{"formula": "Dy2TiO5", "sg": "Pnma", "case": "at 600 K", "xc": "DFT (r2SCAN)", "frequency below which heat is carried in 100 nm grains (50%) [cm-1]": 65, "frequency below which heat is carried in 100 nm grains (90%) [cm-1]": 325}
{"formula": "KMgBi", "sg": "P4/nmm", "case": "at 300 K", "xc": "r2SCAN+rVV10", "frequency below which heat is carried in 100 nm grains (50%) [cm-1]": 44, "frequency below which heat is carried in 100 nm grains (90%) [cm-1]": 116}
{"formula": "Cu2FeSiS4", "sg": "Pmn21, #31", "case": "at 600 K", "xc": "DFT (r2SCAN)", "frequency below which heat is carried in 100 nm grains (50%) [cm-1]": 48, "frequency below which heat is carried in 100 nm grains (90%) [cm-1]": 84}
{"formula": "NbS3-I", "sg": "P-1", "case": "at 300 K", "xc": "r2SCAN+rVV10", "frequency below which heat is carried in 100 nm grains (50%) [cm-1]": 89, "frequency below which heat is carried in 100 nm grains (90%) [cm-1]": 155}
{"formula": "BiNi2BP2O10", "sg": "P21/m, #11", "case": "at 300 K", "xc": "r2SCAN+U", "frequency below which heat is carried in 100 nm grains (50%) [cm-1]": 66, "frequency below which heat is carried in 100 nm grains (90%) [cm-1]": 268}
{"formula": "NaGeSbO5", "sg": "C2/c, #15", "case": "at 300 K", "xc": "DFT (r2SCAN)", "frequency below which heat is carried in 100 nm grains (50%) [cm-1]": 97, "frequency below which heat is carried in 100 nm grains (90%) [cm-1]": 313}
{"formula": "Sr3FeN3", "sg": "Cmcm, #63", "case": "at 600 K", "xc": "DFT (r2SCAN)", "frequency below which heat is carried in 100 nm grains (50%) [cm-1]": 59, "frequency below which heat is carried in 100 nm grains (90%) [cm-1]": 162}
{"formula": "AsP3", "sg": "Cm", "case": "at 600 K", "xc": "r2SCAN+rVV10", "frequency below which heat is carried in 100 nm grains (50%) [cm-1]": 96, "frequency below which heat is carried in 100 nm grains (90%) [cm-1]": 175}
{"formula": "MnGeTeO6", "sg": "P-31c", "case": "at 600 K", "xc": "r2SCAN+U", "frequency below which heat is carried in 100 nm grains (50%) [cm-1]": 94, "frequency below which heat is carried in 100 nm grains (90%) [cm-1]": 314}
{"formula": "Lu2GeO5", "sg": "Pnma, #62", "case": "at 600 K", "xc": "DFT (r2SCAN)", "frequency below which heat is carried in 100 nm grains (50%) [cm-1]": 66, "frequency below which heat is carried in 100 nm grains (90%) [cm-1]": 232}
{"formula": "Li2B2S5", "sg": "Cmcm, #63", "case": "at 300 K", "xc": "DFT (r2SCAN)", "frequency below which heat is carried in 100 nm grains (50%) [cm-1]": 53, "frequency below which heat is carried in 100 nm grains (90%) [cm-1]": 147}
{"formula": "NaTmGeO4", "sg": "Pnma", "case": "at 300 K", "xc": "DFT (r2SCAN)", "frequency below which heat is carried in 100 nm grains (50%) [cm-1]": 69, "frequency below which heat is carried in 100 nm grains (90%) [cm-1]": 178}
{"formula": "Ba2YInS5", "sg": "Cmc21, #36", "case": "at 300 K", "xc": "r2SCAN+rVV10", "frequency below which heat is carried in 100 nm grains (50%) [cm-1]": 54, "frequency below which heat is carried in 100 nm grains (90%) [cm-1]": 131}
{"formula": "Mg2InSbO6", "sg": "R3", "case": "at 600 K", "xc": "DFT (r2SCAN)", "frequency below which heat is carried in 100 nm grains (50%) [cm-1]": 90, "frequency below which heat is carried in 100 nm grains (90%) [cm-1]": 188}
{"formula": "olivine iron phosphate", "sg": "Pnma, #62", "case": "at 600 K", "xc": "r2SCAN+U", "frequency below which heat is carried in 100 nm grains (50%) [cm-1]": 87, "frequency below which heat is carried in 100 nm grains (90%) [cm-1]": 242}
{"formula": "ordered Hf0.5Ti0.5O2", "sg": "P21212, #18", "case": "at 300 K", "xc": "DFT (r2SCAN)", "frequency below which heat is carried in 100 nm grains (50%) [cm-1]": 80, "frequency below which heat is carried in 100 nm grains (90%) [cm-1]": 282}